DFT results

* rhombohedral La2NF (space group R-3m): r²SCAN volume of the unit cell (hexagonal axes, 12 atoms) 219.8 Å³
* hexagonal TiNbBe3Al (space group P6_3mc): r²SCAN unit-cell volume (12 atoms) 148.9 Å³